Simulation summary

* amorphous Ni50W33B17: r2SCAN (remark: a learned potential made the glass; not converged) thermopower at 300 K 2.2 μV K⁻¹